Crystal & Symmetry & Functional & Result \\
\hline
PaNBr & R-3m & r²SCAN+rVV10 & hole mass (in the ab plane) 3.1 m_e; hole mass (along c) 24 m_e \\
Gd6CoCl10 & P-1 & r²SCAN+rVV10 & hole mass (at 8° from b) 5.3 m_e; hole mass (at 12° from a) 9.7 m_e; hole mass (at 11° from the normal to the ab plane) 25 m_e \\